Computed values

| Crystal | Space group | Case | Method | Remark | Result |
|---|---|---|---|---|---|
| niobium bromide (Nb₃Br₈) | R3̄m, No. 166 | - | r2SCAN+rVV10 | - | linear pressure coefficient of Eg -19.7 meV/GPa; calculated ∂Eg/∂(ln V) 0.53 eV; calculated rate of change of the minimum vertical gap with the natural logarithm of volume 0.91 eV; slope of ln(magnetic moment) vs. ln(volume) 1.31; hydrostatic bulk modulus 26.8 GPa |
| indium vanadium oxide (InVO₄) | I4₁/amd, No. 141 | - | r2SCAN | has imaginary modes | wavenumber of the most imaginary phonon mode -22 cm⁻¹; highest phonon frequency ω_max 969 cm⁻¹; frequency of the highest longitudinal optical (LO) mode at the Γ point 953 cm⁻¹ |
| YCo₄In intermetallic | F4̄3m, No. 216 | - | r2SCAN | - | real part of the relative permittivity at 633 nm 2.8; imaginary part of the relative permittivity at 633 nm 22 |
| silver zinc gallium selenide (AgZn₂GaSe₄) | I4̄2m, No. 121 | antisite Ag on the Zn sublattice (Ag_Zn) | r2SCAN with HSE06 band edges | - | N_unpaired (q = 0) 1; N_unpaired (q = -1) 0.00 |
| LiTmO2 | Pnma | - | r2SCAN | - | energy difference between the first and second conduction bands 0.01 eV; hole eff. mass 2.7 m0; valence band DOS mass 4.0 m0; effective density of states at the valence band edge at room temperature 2e+20 per cm³ |
| niobium vanadium aluminum boride (Nb₂VAlB₈) | P6/mmm, No. 191 | - | r2SCAN | - | number of 4d electrons per niobium atom in filled states 4.1; occupied Nb 4d band centre relative to EF -4.21 eV; number of 3d electrons per vanadium atom in filled states 3.9; occupied V 3d band centre relative to EF -3.40 eV; number of 3p electrons per aluminum atom in filled states 1.4; occupied Al 3p band centre relative to EF -8.76 eV |
| In₆P₂AsSb₃ | Pmm2, No. 25 | neutral antisite As on the P sublattice (As_P) (site 2 of 2), 24-atom cell, chemical potentials of the pure elements | HSE06 | doubtful: it includes the strain energy of another functional's geometry | energy of formation -0.16 eV |
| Sc₄CTe₂Se | P2/m, No. 10 | - | HSE06 | - | calculated bandgap energy 0.00 eV |
| a-ZrAlO (atomic ratio Zr:Al:O = 18.2:18.2:63.6) | - | electrons trapped by the film itself, mean of the individual site values | r2SCAN | the same calculation in HSE06 failed its lab check; a learned potential made the glass | acceptor ionization energy (−/0) 3.83 eV; (2−/−) double acceptor level above the valence band 4.07 eV; (2−/0) transition level above the valence band 3.95 eV |
| CaCr4C4 | I4/m | - | r2SCAN | - | maximum local moment m_max 0.73 μB; Js 0.36 T; modulus of the electron spin polarization P(EF) 12 %; magnetic energy difference ΔE = E_other − EFM (lowest-energy other order) 8 meV per magnetic atom |
| manganese nickel gold nitride (Mn₂NiAuN) | P4/mmm, No. 123 | - | r2SCAN+SOC | - | magnetocrystalline anisotropy coefficient 0.33 MJ/m³; magnetocrystalline anisotropy (MCA) 0.064 meV per magnetic atom |
| Ba3CaIr2O9 | P-3m1 | - | r2SCAN | may be too low, without LO-TO splitting | highest phonon frequency ω_max 772 cm⁻¹ |